Computed values

With MACE-MPA-0 (machine-learned potential), we obtain for Sr2Si3O8 [C2/m] a minimum optical phonon frequency ω_min at the Γ point (imaginary modes negative) of -105.6 1/cm.

With PBEsol, we obtain for Ga-site Ge in rhombohedral Ca3Ir2Ga [R-3c] (site fraction 1/4) a DOS within ~0.4 eV of E_F of 0.511 states/eV per atom.

With r2SCAN+U, we obtain for rhombohedral CoTiO3 [R-3] an ω_max of 753 1/cm, a highest longitudinal-optic mode frequency at the Brillouin zone centre of 730 1/cm, an arithmetic mean of the phonon frequencies of 368 1/cm, a first-moment Debye temperature of 706 K, a widest gap in the phonon density of states of 0 1/cm and a vibrational energy at 0 K of 68.5 meV/atom.

With HSE06, we obtain for LiCdSb [F-43m] a calculated E_g^dir of 1.029 eV.